## BaPb2V6O18 (C2), applied [001]–[010] shear of +1.5%
r2SCAN results
computed electronic band gap: 2.8 eV

## Ga3B4P7 (I-4m2)
HISS results
computed electronic band gap: 1.5 eV

## C12H19NO7 (P21)
HSE06 results
computed electronic band gap: 6.1 eV

## Li16Nb2ON8 (R-3)
HSE06 results
computed electronic band gap: 4.5 eV

## Nb3VAu2 (P-1)
HSE06 results
computed electronic band gap: 0.0 eV

## Li3Sb (Fm-3m), +2% biaxial strain in the (001) plane
r²SCAN+D3(BJ) results
computed electronic band gap: 1.0 eV
experimental value: unstrained Li3Sb (β, Fm-3m): band gap = 1.25 eV

## ordered In0.5Al0.25Ga0.25S (P1)
HSE06 results
computed electronic band gap: 1.4 eV

## Li2AgAsS4 (I-42m)
PBEsol results
computed electronic band gap: 1.3 eV